DFT results

According to SCAN+rVV10, SnPd₂La (R3̄m, No. 166) has a conventional cell volume (hexagonal axes) of 264.8 Å³ and a number of formula units Z of 3.
According to hybrid DFT (HSE06), Al₇InN₅As₃ (Pm, No. 6) has a volume of the unit cell of 237.8 Å³ and a number of atoms in the cell of 16.
According to DFT (LDA), Ni₃Zn₂As (R3̄m, No. 166) has a cell volume V (hexagonal axes) of 217.0 Å³ and a number of atoms in the cell of 18.
At the DFT (r2SCAN) level, CuGaSe₂ (copper gallium diselenide) (P6₃/mmc, No. 194) shows a unit cell volume (8 atoms) of 181.8 Å³.
At the DFT (r2SCAN) level, BaHo2PdO5 (P4/mbm) shows a conventional cell volume of 248.7 Å³ and a number of formula units Z of 2.
At the DFT (r2SCAN) level, cotunnite-type strontium hydride shows a unit cell volume (Z = 4) of 177.8 Å³ and a volume per atom of 14.82 Å³.
According to SCAN, PbTaSe2 (P-6m2) has a unit cell volume of 96.88 Å³ and a number of atoms in the cell of 4.
According to DFT (r2SCAN), Hf₃ScN₄ (Pm3̄m, No. 221) has a unit cell volume (Z = 1) of 91.68 Å³.
According to DFT-PBE, ZnSrSbF (P4/nmm, No. 129) has a cell volume V (8 atoms) of 179.6 Å³ and a volume per atom of 22.45 Å³.
According to MS2, 2H-CuGaO2 (P63/mmc) has a volume of the unit cell of 88.97 Å³, a number of formula units Z of 2 and a volume per atom of 11.12 Å³.
At the r2SCAN+rVV10 level, Ga₂ZnGeP₄ (I4̄2m, No. 121) shows a cell volume V of 318.2 Å³, a number of formula units Z of 2 and a volume per atom of 19.89 Å³.
At the r2SCANh level, Cr₄CoTe₈ (P3̄m1, No. 164) shows a volume of the unit cell (Z = 1) of 328.9 Å³.